First-principles data

At the DFT (r2SCAN) level, SrCrIrP2 [I-4m2, tetragonal] shows an elastic constant (C11) of 193 GPa, an elastic constant (C12) of 60.4 GPa, an elastic constant (C13) of 60.0 GPa, an elastic constant (C33) of 97.4 GPa, an elastic constant (C44) of 29.4 GPa and an elastic constant (C66) of 78.3 GPa.
According to DFT (r2SCAN), Ti3MoIn2 [Cmmm, orthorhombic] has an elastic constant (C44) of 93.5 GPa, an elastic constant (C55) of 85.6 GPa and an elastic constant (C66) of 32.9 GPa.
At the DFT (r2SCAN) level, TiPN3 [P-1] shows an elastic constant (C24) of 31.2 GPa, an elastic constant (C25) of 5.1 GPa, an elastic constant (C26) of 37.8 GPa, an elastic constant (C34) of -27.7 GPa, an elastic constant (C35) of 2.7 GPa and an elastic constant (C36) of 15.7 GPa.
According to DFT (r2SCAN), SnBF4 [P21/c, monoclinic] (remark: elastically unstable) has an elastic constant (C46) of -2.2 GPa.